DFT results

Crystal & Symmetry & Functional & Result \\
\hline
argyrodite Li6PO5Cl & - & DFT-r2SCAN & volume of the unit cell (Z = 4) 550.3 Å³ \\
orthorhombic La2Pd6Si & #71 & DFT-r2SCAN & volume of the unit cell (18 atoms) 338.9 Å³ \\
tetragonal Ir3Ga2Al & #123 & DFT-r2SCAN & volume of the unit cell 82.26 Å³; number of formula units Z 1; volume per atom 13.71 Å³ \\
orthorhombic SnBrCl & #62 & r²SCAN+rVV10 & volume of the unit cell 340.7 Å³; number of formula units Z 4 \\